Computed values

| crystal | space group | system | functional | result |
|---|---|---|---|---|
| Ti$_{3}$Ir$_{2}$CoAl$_{3}$ | P$\bar{6}$2m | - | r²SCAN | minimum optical phonon frequency ω$_{min}$ at the Γ point (imaginary modes negative) 98.56 1/cm |
| Sn$_{3}$S$_{5}$Se | Cm | - | HSE06+D3(BJ) | minimum optical phonon frequency ω$_{min}$ at the Γ point (imaginary modes negative) 53.94 1/cm |
| Ca$_{3}$SeC$_{3}$ | P$\bar{6}$m2 | uniaxially strained by -2.25% along [0001] | WC | minimum optical phonon frequency ω$_{min}$ at the Γ point (imaginary modes negative) 75.34 1/cm |
| GaAlBP$_{3}$ | C222$_{1}$ | - | r²SCAN | minimum optical phonon frequency ω$_{min}$ at the Γ point (imaginary modes negative) 126.2 1/cm; mean κ$_{lat}$ (T = 300 K) 46.03 W/m·K; isotopically pure lattice thermal conductivity κ$_{pure}$ at 300 K, averaged over x, y and z 47.83 W/m·K |